Computed values

crystal & symmetry & functional & Eu 5d orbital occupancy per atom & barycentre of the filled part of the Eu 5d band referenced to the Fermi energy [eV] & Eu 4f orbital occupancy per atom & barycentre of the filled part of the Eu 4f band referenced to the Fermi energy [eV] & U 6d orbital occupancy per atom & barycentre of the filled part of the U 6d band referenced to the Fermi energy [eV] \\
\hline
strontium europium uranium oxide (SrEu2UO6) & P21/c & r²SCAN & 1.0 & -4.09 & 6.6 & -0.65 & 1.6 & -4.85 \\